DFT results

| Formula | Symmetry | Theory | Sommerfeld coefficient γ in r2SCAN [mJ/(mol K²)] |
|---|---|---|---|
| ErNb4C5 | C2/m | r2SCAN with the coupling to phonons | 15.38 |
| skutterudite-type NiSb3 | - | r2SCAN with the coupling to phonons | 7.91 |